DFT results

Calculations on interstitial F in ferroelectric LiTaO3 in R3c with r2SCAN with HSE06 band edges yield a number of unpaired electrons per defect of charge +3 of 0.00, a number of unpaired electrons per defect of charge +2 of 1, a number of unpaired electrons per defect of charge +1 of 0.00 and a number of unpaired electrons per defect of charge -1 of 0.00.

With r2SCAN with HSE06 band edges, we obtain for Rh vacancy in Rh2O3 in Pbcn a number of unpaired electrons per defect of charge 0 of 3, a number of unpaired electrons per defect of charge -1 of 2, a number of unpaired electrons per defect of charge -2 of 1 and a number of unpaired electrons per defect of charge -3 of 0.00.

With r2SCAN+rVV10 with HSE06 band edges, we obtain for Fe_Al in Al4SnSe7 in Pc (2a site at (0.5, 0.07, 0.0)) (remark: further charges may be stable) a number of unpaired electrons per defect of charge 0 of 5, a number of unpaired electrons per defect of charge -1 of 4 and a number of unpaired electrons per defect of charge -2 of 3.

With r2SCAN with HSE06 band edges, we obtain for O_i in Al11O15N in P1 a number of unpaired electrons per defect of charge +1 of 1, a number of unpaired electrons per defect of charge 0 of 0.00, a number of unpaired electrons per defect of charge -1 of 1 and a number of unpaired electrons per defect of charge -2 of 0.00.

Calculations on V_O in Mg3WO6 in R-3 (on the 18f position with (x, y, z) = (0.02, 0.2, 0.4)) with r2SCAN with HSE06 band edges (remark: further charges may be stable) yield a number of unpaired electrons per defect of charge +2 of 0.00, a number of unpaired electrons per defect of charge +1 of 1 and a number of unpaired electrons per defect of charge 0 of 0.00.

Calculations on P_Si in clinopyroxene ZnSiO3 in C2/c with r2SCAN with HSE06 band edges yield a number of unpaired electrons per defect of charge +1 of 0.00, a number of unpaired electrons per defect of charge 0 of 1 and a number of unpaired electrons per defect of charge -1 of 0.00.

With r2SCAN with HSE06 band edges, we obtain for Al on Ti's site in TiSnO4 in I41md (remark: further charges may be stable) a number of unpaired electrons per defect of charge 0 of 1 and a number of unpaired electrons per defect of charge -1 of 0.00.

With r2SCAN with HSE06 band edges, we obtain for Al vacancy in Al2MoO6 in P42/mnm a number of unpaired electrons per defect of charge +1 of 0.00, a number of unpaired electrons per defect of charge -2 of 1 and a number of unpaired electrons per defect of charge -3 of 0.00.